First-principles data

| compound | symmetry | system | method | result |
|---|---|---|---|---|
| MoFe | R$\bar{3}$m | - | DFT (r2SCAN) | net spin moment 0.00 μB per atom |
| La$_4$InSnN | Cmcm | - | DFT (r2SCAN) | ħω_p 1.45 eV; v$_F$,rms 2.30 ×10⁵ m/s; electrical resistivity times electron MFP 57.7 ×10⁻¹⁶ Ω m²; min. plasma freq. 1.37 eV; largest principal plasma frequency 1.49 eV; ρ$_{0λ}$ along the best axis 55.2 ×10⁻¹⁶ Ω m² |
| ScTi$_2$Rh$_3$ | P4/mmm | - | DFT (r2SCAN) | B$_0$ 168 GPa |
| CaInPuBr$_6$ | P$\bar{3}$1c | - | r2SCAN+rVV10 | density-of-states mass of conduction electrons 13 m_0; effective conduction band density of states (300 K) 1.1e+21 cm^-3; energy offset of the next same-spin conduction band 0.00 eV; ΔE from CBM to opposite-spin CBM 1.66 eV; m*$_{DOS}$,h 15 m_0; valence-band effective DOS at room temperature 1.5e+21 cm^-3 |
| Sc$_4$Se$_3$S$_2$ | C2/m | - | DFT (r2SCAN) | Sc-3d N(E$_F$) per eV per Sc atom 0.81; Se-4p N(E$_F$) per eV per Se atom 0.060; S-3p N(E$_F$) per eV per S atom 0.065 |
| KNaMg2Si4O10F2 | C2/m | - | DFT (r2SCAN) | largest ω$_{LO}$ among the polar modes 1144 cm⁻¹ |
| P6$_3$/m Nb$_3$Te$_4$(10$\bar{1}$0)/Fm$\bar{3}$m cadmium fluoride (110) | - | - | r2SCAN+rVV10 | closest atomic contact across the interface 2.11 angstrom; interface dipole -0.158 eV |
| Ca$_5$Ge$_3$O$_{11}$ | P$\bar{1}$ | Ca$_\text{Ge}$ defect, crystallographic site 2i, (x, y, z) = (0.45, 0.43, 0.27) | DD-RSH-CAM | ε(2-/1-) − E$_v$ 3.95 eV; E$_c$ − ε(2-/1-) 3.20 eV |